With r²SCAN, we obtain for Ca4MgTa3N8 (space group R-3m) a ρλ product along the least favorable axis of 30.1 ×10⁻¹⁶ Ω m². Calculations on Cr2Rh2N (space group R-3m) with r²SCAN yield a ρλ product along the least favorable axis of 23.8 ×10⁻¹⁶ Ω m². With r²SCAN, we obtain for GaIr2 (space group Cmc21) a ρλ product along the least favorable axis of 17.4 ×10⁻¹⁶ Ω m². With r²SCAN, we obtain for SbSc2Se (space group Pmmn) a ρλ product along the least favorable axis of 30.5 ×10⁻¹⁶ Ω m². With r²SCAN, we obtain for IrNi2Sn (space group P4/mmm) a ρλ product along the least favorable axis of 16.9 ×10⁻¹⁶ Ω m² and a current spin polarisation P of 34 %. With r²SCAN, we obtain for Hf2Mg3Sc2 (space group Cmmm) a ρλ product along the least favorable axis of 32.6 ×10⁻¹⁶ Ω m². Calculations on GaLaPd (space group P-62m) with r²SCAN yield a ρλ product along the least favorable axis of 24.9 ×10⁻¹⁶ Ω m². Calculations on Co3Ga4Mn (space group P4/mmm) with r²SCAN yield a ρλ product along the least favorable axis of 28.6 ×10⁻¹⁶ Ω m² and a current spin polarisation P of 3 %. Calculations on Al6SrZn2 (space group P4/mmm) with r²SCAN yield a ρλ product along the least favorable axis of 22.4 ×10⁻¹⁶ Ω m². With r²SCAN, we obtain for Fe6Ta5Ti (space group Immm) a ρλ product along the least favorable axis of 11.6 ×10⁻¹⁶ Ω m² and a current spin polarisation P of 49 %. Calculations on TiMoGaC (space group P63mc) with r²SCAN yield a ρλ product along the least favorable axis of 26.6 ×10⁻¹⁶ Ω m². Calculations on BaNiIrAs2 (space group I-4m2) with r²SCAN yield a ρλ product along the least favorable axis of 26.6 ×10⁻¹⁶ Ω m².